Simulation summary

Formula	Symmetry	Theory	Result
Al$_{7}$SbTe$_{16}$O$_{44}$	#1	r²SCANh	unit cell volume 981.2 Å³; number of atoms in the cell 68
Cs2HfF6	P-3m1	PBE	unit cell volume (9 atoms) 187.1 Å³
PtTaCl$_{6}$	#12	rev-vdW-DF2	volume of the conventional unit cell (16 atoms) 392.7 Å³
PdRhO$_{4}$	#14	r2SCAN	cell volume 124.8 Å³; number of atoms in the cell 12
Zn$_{5}$Se$_{2}$Te$_{3}$	#160	PET-MAD-S 1.6 (machine-learned potential)	volume of the unit cell (hexagonal axes) 785.1 Å³; number of atoms in the cell 30
niobium digermanide (NbGe$_{2}$)	#139	PBEsol	cell volume V 95.61 Å³; number of formula units Z 2
TiNbPd$_{2}$	#123	MACE-MPA-0 (machine-learned potential)	unit cell volume 63.82 Å³; number of formula units Z 1; volume per atom 15.96 Å³
ScAl3N4	Amm2	r²SCANh	volume of the conventional unit cell 181.6 Å³; number of atoms in the cell 16
Ta2CB	P-6m2	HSE06	cell volume V 54.29 Å³; number of atoms in the cell 4; volume per atom 13.57 Å³
3R-MoSSe	-	PBE+D3(BJ)	unit cell volume (hexagonal axes) 164.4 Å³; number of atoms in the cell 9
Y3Ga2Ge3	I4cm	r2SCAN	cell volume V (32 atoms) 676.2 Å³
Zr$_{5}$Ti$_{7}$O$_{24}$	#7	r2SCAN	unit cell volume (Z = 2) 772.6 Å³